- MgCr2(PO4)2 [P-1]: HSE06 computed least direct gap 3.79 eV
- Sr3Ga2O6 [I4/mmm], n-type conduction: HSE06 with spin–orbit coupling Seebeck coefficient at 900 K (doping 1e+18 per cm³) -540 μV/K, Seebeck coefficient at 900 K (doping 1e+19 per cm³) -343 μV/K, Seebeck coefficient at 900 K (doping 1e+20 per cm³) -161 μV/K
- ordered ZnS0.75Se0.25 [Pmm2]: r2SCAN volume 20.3 Å³/atom
- rhombohedral LAO [R-3c], lanthanum–oxygen divacancy: r2SCAN transition level above valence band (+2/+1) -0.15 eV, transition level above valence band (+1/0) -0.04 eV, transition level above valence band (0/-1) 0.09 eV, transition level above valence band (-1/-2) 3.38 eV, transition level above valence band (-2/-3) 3.78 eV
- Ba2IrAuGe [P4/nmm]: r2SCAN field gradient Vzz (Ge) -1.79 ×10²¹ V/m², field gradient's asymmetry (Ge) 0.00, quadrupole coupling size (Ge) 8.50 MHz, highest NQR line (Ge) 1.42 MHz
- LaYW2C3 [Cm]: r2SCAN electrons per atom (filled shells, C 2p) 3.2, band centre from the Fermi level (filled shells, C 2p) -3.58 eV
- Ca5Ga2As6 [Pbam], C on the As site, at (0.16, 0.82, 0), Wyckoff 4g, synthesis conditions most conducive to this defect: r2SCAN with HSE06 band edges (remark: further charges may be stable) formation energy with Fermi level at valence band top (charge -1) 3.53 eV
- Na2MnTiS4 [P2/m], 300 K: r2SCAN cubic forces at classical thermal displacements percent of harmonic 21, four phonon percent of heat carrying phonons scattering 14, tunnelling percent of conductivity 21
- K2LiGaF6 [Fm-3m], interstitial Ga, growth conditions giving the lowest defect formation energy: r2SCAN with HSE06 band edges formation energy with Fermi level at valence band top (charge +3) -11.72 eV, formation energy with Fermi level at valence band top (charge +2) -5.93 eV
- In3SbSe2 [I4/mmm]: r2SCAN+rVV10 unscreened plasma energy of free electrons 5.53 eV, least unscreened plasma energy over polarisations 4.51 eV, lowest plasmon 14.36 eV, sunlight absorbed by an opaque piece 45 %, daylight through a 10 nm film 28 %, width of hyperbolic range 0.00 eV
- YSAG (yttrium scandium aluminum garnet), neutral antisite Y on the Sc sublattice, 80-atom supercell, referenced to the pure elements: PBEsol defect formation energy 0.62 eV
- Mg2Ge2PAs3 [C2]: r2SCAN lattice constant a 12.40 Å, lattice constant b 5.935 Å, lattice constant c 5.895 Å
- MgCdSi2As4 [I-4], Si vacancy defect, Wyck. 2d, x/a = 0, y/b = 0.5, z/c = 0.75: r2SCAN with HSE06 band edges (remark: further charges may be stable) zero phonon line (electron capture at charge +1) 1.35 eV, relaxation energy (electron capture at charge +1) 0.50 eV, mean phonon energy (electron capture at charge +1) 24 meV, lower bound on the Huang Rhys factor (electron capture at charge +1) 21.0, classical barrier to nonradiative capture (electron capture at charge +1) 0.36 eV, emission peak if radiative (electron capture at charge +1) 0.85 eV
- Y3Mg2Sb3O14 [R-3m]: r2SCAN electrons per atom (filled shells, O 2p) 5.1, band centre from the valence band top (filled shells, O 2p) -1.97 eV
- Fe5Sn [P4/mmm]: HSE06 net moment 2.47 μB/atom
- Mg3Pd2In2 [R-3m]: r2SCAN field gradient Vzz (Pd) 3.85 ×10²¹ V/m², field gradient's asymmetry (Pd) 0.00, quadrupole coupling size (Pd) 61.5 MHz, highest NQR line (Pd) 18.4 MHz, field gradient Vzz (In) 14.6 ×10²¹ V/m², field gradient's asymmetry (In) 0.00